Simulation summary

Q: What does HSE06 give for Zn$_{4}$SeS$_{3}$ (R3m, #160)?
A: The cell volume (hexagonal axes) is 497.5 Å³ and the number of atoms in the cell is 24.

Task: estimate the r2SCAN+D4 result for CsK$_{2}$I$_{2}$Br (Cmmm, #65).
Answer: unit cell volume 1131 Å³ and number of formula units Z 4

Q: What does r2SCAN give for KAg2F6 (P4/mmm)?
A: The volume of the unit cell is 147.6 Å³ and the number of formula units Z is 1.

Q: What does r2SCAN give for CrNiSb$_{2}$ (P$\bar{3}$m1, #164)?
A: The conventional cell volume is 76.88 Å³ and the number of atoms in the cell is 4.

Q: What does PBE give for zincblende AlP (F$\bar{4}$3m, #216)?
A: The volume of the conventional unit cell (Z = 4) is 167.4 Å³.

Q: What does r2SCAN+rVV10 give for YRhTe (F$\bar{4}$3m, #216)?
A: The conventional cell volume (Z = 4) is 271.6 Å³.

Task: estimate the r2SCAN+rVV10 result for WOBr3 (C2/m).
Answer: unit-cell volume (Z = 4) 497.8 Å³ and volume per atom 24.89 Å³

Q: What does r2SCAN give for Y$_{2}$Ni$_{2}$CGe$_{2}$ (C2/m, #12)?
A: The volume of the unit cell (Z = 2) is 227.0 Å³.

Q: What does optB86b-vdW give for CdGeO$_{3}$ ilmenite?
A: The unit cell volume (hexagonal axes, Z = 6) is 345.3 Å³ and the volume per atom is 11.51 Å³.

Q: What does r2SCAN give for Pt3TiNi2Al9 (R3)?
A: The volume of the unit cell (hexagonal axes) is 706.3 Å³ and the number of formula units Z is 3.

Task: estimate the r2SCAN+rVV10 result for Au(SeO3)Br (P-1).
Answer: volume of the unit cell (Z = 4) 438.5 Å³

Task: estimate the PBEsol result for skutterudite RhAs$_{3}$.
Answer: unit cell volume (32 atoms) 604.5 Å³

Q: What does r2SCAN+rVV10 give for Y$_{2}$HgI$_{2}$ (R$\bar{3}$m, #166)?
A: The cell volume V (hexagonal axes) is 493.0 Å³ and the number of formula units Z is 3.

Task: estimate the PBEsol result for ZnCdV$_{2}$O$_{7}$ (C2, #5).
Answer: unit-cell volume (Z = 2) 284.9 Å³ and volume per atom 12.95 Å³

Q: What does PBEsol give for rocksalt YN (Fm$\bar{3}$m, #225)?
A: The cell volume is 114.4 Å³ and the number of atoms in the cell is 8.

Q: What does PET-MAD-S 1.6 (machine-learned potential) give for Li$_{3}$Au$_{4}$Zn (P4/mmm, #123)?
A: The unit cell volume is 121.1 Å³ and the number of formula units Z is 1.

Q: What does PBEsol give for PbLaNaSeTe$_{2}$ (Cmcm, #63)?
A: The unit cell volume is 723.7 Å³ and the number of formula units Z is 4.

Task: estimate the r2SCAN result for AlB8 (P21/c).
Answer: unit cell volume 565.9 Å³ and number of formula units Z 8

Task: estimate the HSE06 result for V$_{5}$W$_{2}$ (R$\bar{3}$m, #166).
Answer: volume of the unit cell (hexagonal axes, Z = 3) 290.2 Å³ and volume per atom 13.82 Å³

Q: What does PBEsol give for GaAlB$_{2}$N$_{4}$ (Pm, #6)?
A: The unit cell volume is 65.58 Å³, the number of atoms in the cell is 8 and the volume per atom is 8.198 Å³.

Task: estimate the LDA result for KInS$_{2}$ (R$\bar{3}$m, #166).
Answer: unit-cell volume (hexagonal axes, Z = 3) 270.1 Å³

Q: What does r2SCAN+U give for ScWO$_{4}$ (Cmmm, #65)?
A: The cell volume (12 atoms) is 140.4 Å³.

Q: What does r2SCAN give for LuZr2As3 (P-3m1)?
A: The unit cell volume (Z = 1) is 126.4 Å³.

Q: What does BEEF-vdW give for LaPbO (P4/nmm, #129)?
A: The unit-cell volume is 150.4 Å³ and the number of formula units Z is 2.

Task: estimate the vdW-DF3-opt1 result for H8As2ClF (F-43m).
Answer: unit cell volume 541.2 Å³ and number of atoms in the cell 48

Task: estimate the LDA result for Y$_{4}$SnTe$_{3}$ (Cmmm, #65).
Answer: unit-cell volume (Z = 2) 442.6 Å³

Task: estimate the PBEsol+D3(BJ) result for LuAu$_{2}$GaS$_{4}$ (I$\bar{4}$, #82).
Answer: conventional cell volume 352.9 Å³ and number of formula units Z 2

Task: estimate the PET-MAD-S 1.6+D3(BJ) (machine-learned potential) result for Ga$_{3}$InN$_{4}$ (P3m1, #156).
Answer: conventional cell volume 98.20 Å³ and number of formula units Z 1

Task: estimate the r2SCAN result for InGa$_{4}$NAs$_{4}$ (Cm, #8).
Answer: cell volume V 418.8 Å³ and number of atoms in the cell 20

Task: estimate the r2SCAN result for La36W5TeO72 (P-1).
Answer: unit-cell volume 1831 Å³ and number of formula units Z 1

Task: estimate the PET-MAD-S 1.6 (machine-learned potential) result for Zr3C (R-3m).
Answer: unit-cell volume (hexagonal axes, 12 atoms) 229.1 Å³

Task: estimate the r2SCAN result for Ca$_{2}$Ni$_{3}$CuGe$_{2}$ (P3m1, #156).
Answer: volume of the unit cell 141.4 Å³, number of atoms in the cell 8 and volume per atom 17.68 Å³